Q: What does PBEsol give for CoCu₈ [Immm, no. 71] (remark: another spin order may be lower)?
A: The net moment is 1.03 μB/formula unit.

Q: What does r²SCAN+rVV10 give for La3MgSb5 [P63/mcm]?
A: The net magnetic moment is 0.00 μB per formula unit.

Task: estimate the r2SCAN result for CaLa₁₂Ni₆ [Im-3, no. 204] (remark: the magnetic order is undecided).
Answer: net magnetic moment 1.65 μB per formula unit

Q: What does AM05 give for R-phase BFO (remark: in its own antiferromagnetic order)?
A: The magnetic moment is 0.00 μB/formula unit.